PBE gives portlandite (CaO₂H₂) a cell volume (Z = 1) of 56.90 Å³ and a volume per atom of 11.38 Å³.
r2SCAN+rVV10 predicts that C₃H₇N₃O₅ [C2/c] has a cell volume of 605.5 Å³, a number of formula units Z of 4 and a volume per atom of 8.410 Å³.
PBE gives ordered In₀.₇₅Al₀.₂₅N [P3m1] a cell volume of 117.4 Å³, a number of atoms in the cell of 8 and a volume per atom of 14.68 Å³.
PBEsol gives SnNiLaSi [Cmcm] a cell volume (16 atoms) of 322.7 Å³.
PBEsol predicts that B19 IrMo [Pmma] has a cell volume of 58.17 Å³, a number of atoms in the cell of 4 and a volume per atom of 14.54 Å³.
r2SCAN+rVV10 predicts that LiTlInCl6 [P312] has a cell volume (Z = 1) of 221.3 Å³.
r2SCAN gives Pt₃YSi₂ [C2/m] a cell volume of 602.3 Å³ and a number of formula units Z of 6.
PET-OMAD-S (machine-learned potential) predicts that WZrO₅ [I4mm] has a cell volume (14 atoms) of 272.6 Å³ and a volume per atom of 19.47 Å³.
PBEsol gives Ag3CuAu2Sn2 [Amm2] a cell volume of 282.3 Å³ and a number of atoms in the cell of 16.
r2SCAN gives InPdCa [Pnma] a cell volume (12 atoms) of 271.6 Å³.
PBE predicts that Hf₃GeO₈ [Amm2] has a cell volume of 268.8 Å³, a number of atoms in the cell of 24 and a volume per atom of 11.20 Å³.
r2SCAN predicts that MoCu2Ni [P4/mmm] (remark: doubtful: a missing or small moment may come from starting with too little spin, or none) has a cell volume of 50.11 Å³, a number of formula units Z of 1 and a volume per atom of 12.53 Å³.
PBEsol gives Li2MnFeV2O8 [C2/m] (remark: doubtful) a cell volume of 299.8 Å³, a number of atoms in the cell of 28 and a volume per atom of 10.71 Å³.
HSE12s predicts that NaCuHgSiS4 [I-4] has a cell volume of 347.4 Å³ and a number of formula units Z of 2.
r2SCAN+U predicts that VKRb₂F₆ [P1̄] has a cell volume of 174.1 Å³ and a number of atoms in the cell of 10.
PBEsol gives Pt₉NiMn₂ [P3̄m1] a cell volume (Z = 1) of 172.2 Å³.
PET-OMat-S (machine-learned potential) predicts that SiGe3 [P3m1] has a cell volume of 91.47 Å³, a number of formula units Z of 1 and a volume per atom of 22.87 Å³.
r2SCAN gives Ni₃Ti₂Ge [P6₃/mmc] a cell volume (12 atoms) of 153.6 Å³ and a volume per atom of 12.80 Å³.
r2SCAN+D4 predicts that LiBa4Ta3O12 [P63mc] has a cell volume (40 atoms) of 554.0 Å³.
PBEsol predicts that NbScSr₂O₆ [P4/mmm] has a cell volume of 131.5 Å³ and a number of formula units Z of 1.
SevenNet-0 (machine-learned potential) predicts that Ga₂InP₂Sb [Imm2] has a cell volume (Z = 2) of 302.6 Å³.
PBEsol predicts that ordered KBr₀.₇₅Cl₀.₂₅ [Im3̄m] has a cell volume (16 atoms) of 466.5 Å³.
PET-OMat-S (machine-learned potential) predicts that Li4AgCuAs2 [R3m] has a cell volume (hexagonal axes) of 349.7 Å³ and a number of formula units Z of 3.
r2SCAN+D3(BJ) predicts that ordered Hf₀.₅Zr₀.₅SnSe₄ [P1̄] has a cell volume of 313.0 Å³ and a number of atoms in the cell of 12.